Computed values

When PdPtGeSi [Pmc2_1, no. 26] is calculated with GGA-PBE, the unit cell volume (8 atoms) is 128.2 Å³. We ran GGA-PBEsol on Zn2GeSiP4 [I-4, no. 82] and found that its conventional cell volume is 308.3 Å³ and its number of formula units Z is 2. When CsGeB3O7 [Pna2_1, no. 33] is calculated with HSE06+D3, the conventional cell volume is 647.5 Å³ and the number of atoms in the cell is 48. When CdI2-type stannic selenide is calculated with HSE, the cell volume is 89.70 Å³ and the number of atoms in the cell is 3. We ran r²SCAN+rVV10 on Sr3Ge2As4 [C2/c] and found that its unit cell volume (Z = 4) is 992.2 Å³. When TaPt3 intermetallic [Fmmm, no. 69] is calculated with GGA-PBEsol, the cell volume is 245.9 Å³, the number of formula units Z is 4 and the volume per atom is 15.37 Å³. When InCu2BSe4 [I-42m, no. 121] is calculated with r²SCANh, the unit cell volume (Z = 2) is 325.1 Å³ and the volume per atom is 20.32 Å³. We ran r²SCAN on terbium scandium sulfide (Tb2Sc3S7) [C2/m, no. 12] and found that its volume of the unit cell is 491.5 Å³ and its number of atoms in the cell is 24. When tantalum cobalt phosphide (TaCoP) [Pnma, no. 62] is calculated with r²SCAN, the cell volume V (12 atoms) is 149.8 Å³ and the volume per atom is 12.48 Å³. When thallium magnesium manganese chloride (TlMgMnCl6) [P-3, no. 147] is calculated with r²SCAN+U+rVV10, the unit cell volume (Z = 2) is 457.4 Å³. When Ti5Ir4Al [P4/mmm] is calculated with r²SCAN+rVV10, the unit cell volume is 149.9 Å³ and the number of atoms in the cell is 10. When zirconium(IV) silicate (ZrSiO4) [P2_1/c, no. 14] is calculated with rigid-ion Morse (force field), the unit cell volume (Z = 2) is 125.5 Å³. We ran GGA-PBEsol on HfRh3 intermetallic [Pm-3m, no. 221] and found that its unit-cell volume is 58.80 Å³ and its number of atoms in the cell is 4. We ran GGA-PBE on lithium aluminum tungsten oxide (LiAlW2O8) [P2, no. 3] and found that its conventional cell volume is 127.1 Å³ and its number of formula units Z is 1. When aluminum gallium arsenide (AlGa3As4) [Pm-3m, no. 221] is calculated with PET-OMat-S (machine-learned potential), the cell volume is 154.4 Å³ and the number of formula units Z is 1. When W3MoSe8 [P-6m2] is calculated with r²SCAN+rVV10, the unit cell volume is 247.9 Å³, the number of formula units Z is 1 and the volume per atom is 20.66 Å³. We ran r²SCAN+D4 on arsenic oxide trifluoride (AsOF3) [R3m, no. 160] and found that its volume of the conventional unit cell (hexagonal axes, 45 atoms) is 603.5 Å³ and its volume per atom is 13.41 Å³. When Ag2Au3SeS4 [C2/m] is calculated with r²SCAN, the unit cell volume is 885.6 Å³, the number of atoms in the cell is 40 and the volume per atom is 22.14 Å³. We ran SevenNet-0 (machine-learned potential) on Ru3Ag2Mn7 intermetallic [P3m1, no. 156] and found that its cell volume V is 155.4 Å³ and its number of atoms in the cell is 12. When Ti4Pb2O9F2 [C2/m, no. 12] is calculated with r²SCAN, the cell volume V (34 atoms) is 423.3 Å³. We ran r²SCAN on zinc manganese niobium oxide (Zn2MnNbO6) [P1, no. 1] and found that its conventional cell volume is 107.0 Å³ and its number of atoms in the cell is 10. When Ti3NiRh2 intermetallic [P4/mmm, no. 123] is calculated with r²SCAN, the unit cell volume is 85.57 Å³, the number of formula units Z is 1 and the volume per atom is 14.26 Å³. When GaIn2Al5Sb4As4 [P1, no. 1] is calculated with HISS+SOC, the conventional cell volume is 441.1 Å³ and the number of atoms in the cell is 16. When lanthanum aluminum silicide (La2AlSi2) [Immm, no. 71] is calculated with PET-OMAD-S (machine-learned potential), the unit cell volume is 224.6 Å³ and the number of formula units Z is 2.